formula, space group, functional, result
La5ZnSi2, I4/mcm, DFT (r2SCAN), Vzz at the Si nucleus 2.36 ×10²¹ V/m²; Si quadrupolar asymmetry parameter ηQ 0.26
AuAgPd₂, "R3m, no. 160", DFT (r2SCAN), Pd 4d PDOS per atom integrated over occupied states 9.4; occupied Pd 4d band center relative to the Fermi level -2.13 eV; Ag 4d PDOS per atom integrated over occupied states 9.9; occupied Ag 4d band center relative to the Fermi level -4.46 eV; Au 5d PDOS per atom integrated over occupied states 9.7; occupied Au 5d band center relative to the Fermi level -4.22 eV